DFT results

According to the learned potential PET-MAD (on structures that it relaxed and DFT didn't), LiBSe₂ (space group I4̄2d, #122) (ion: Li, by: vacancy) has an activation energy for Li vacancy hopping (machine-learned force field) of 0.29 eV and a MLIP migration energy for three-dimensional vacancy-mediated Li diffusion of 0.29 eV.